Formula	Space group	Theory	11 component of the elastic stiffness tensor in Voigt notation [GPa]	12 component of the elastic stiffness tensor in Voigt notation [GPa]	13 component of the elastic stiffness tensor in Voigt notation [GPa]	22 component of the elastic stiffness tensor in Voigt notation [GPa]	23 component of the elastic stiffness tensor in Voigt notation [GPa]	33 component of the elastic stiffness tensor in Voigt notation [GPa]
Au3ScO6	P-1	DFT-r2SCAN	140	130	118	218	115	253